compound & space group & theory & ħω_p,b [eV] & ωp (E ∥ c) [eV] & max. eigenvalue of the ωp tensor [eV] \\
\hline
yttrium tritelluride & I4_1/amd & r²SCAN+rVV10 & 7.33 & 0.54 & 7.33 \\